Calculated properties

At the AM05 level, MgO (space group F-43m) (remark: doubtful: it includes the strain energy of another functional's geometry) shows a structural energy difference relative to the P63/mmc form of 81.73 meV atom⁻¹.
At the r²SCAN level, TbNiIn2 (space group Cmcm) shows a Tb-5d N(E_F) per eV per Tb atom of 0.70, a Ni-3d N(E_F) per eV per Ni atom of 0.32, an In-5s N(E_F) per eV per In atom of 0.026 and an In-5p N(E_F) per eV per In atom of 0.27.
At the r²SCAN level, Ba6Ag5 (space group Immm) shows a formation enthalpy of -0.20 eV/atom.
At the r²SCAN level, AuVSe2 (space group P63/mmc) shows a magnitude of the V spin magnetic moment with spin-orbit coupling of 1.52 μB.
At the HSE level, Cs2HgZn3F12 (space group C2/m) shows a max. abs. magnetic moment per Hg atom (within atomic spheres) of 0.37 μB and a max. abs. magnetic moment per F atom (within atomic spheres) of 0.19 μB.
According to r²SCAN, Ba2Cu3AlGe4 (space group P-4m2) has a Ba 5p electron count per atom (filled states) of 6.0, a Ba 5p-band center vs. E_F (occupied states) of -13.18 eV, a Cu 3d electron count per atom (filled states) of 9.7, a Cu 3d-band center vs. E_F (occupied states) of -3.06 eV, an Al 3p electron count per atom (filled states) of 2.2 and an Al 3p-band center vs. E_F (occupied states) of -4.25 eV.
According to EAM (force field), FeCoPt (space group Pnma) (remark: without LO-TO splitting) has a highest optical phonon frequency at Γ of 296 cm^-1.
According to r2SCAN+rVV10, La3PtSe2 (space group Immm) has a bulk resistivity times mean free path along the axis where the product is largest of 29.5 ×10⁻¹⁶ Ω m².
At the r²SCAN level, TiZnGa2 (space group P4/mmm) shows a spectral width of the hyperbolic region of 0.00 eV, a chroma in the L*a*b* color space of 3, a CIELAB lightness of 78, a colour coordinate a* of -3, a CIELAB yellow-blue coordinate b* of 0.0 and a minimum plasma frequency over polarization directions of 5.22 eV.
At the r²SCAN level, LiCo5S8 (space group F-43m) shows a volume per atom of 15.3 A^3/atom.
At the r²SCAN level, Ti2Ni9Ir (space group C2/m) shows a Ti-3d N(E_F) per eV per Ti atom of 0.34, a Ni-3d N(E_F) per eV per Ni atom of 0.87 and an Ir-5d N(E_F) per eV per Ir atom of 0.88.
According to r2SCAN+rVV10 shifted to the HSE06 gap, Rb2CdP2S6 (space group P21/c) has a refractive index at 589 nm nearly normal to the ab plane of 2.11, a refractive index at 589 nm for light polarized along b of 2.18 and a n(589 nm) at 10° from the a axis of 2.29.